Q: What does the relaxation of a second structure type (r2SCAN) give for MgCuAs (F-43m)?
A: The ΔE_g (DFT, original → ZrBeSi-type structure) is 0.00 eV and the volume difference of the ZrBeSi-type polymorph relative to the original structure is 0.8 %.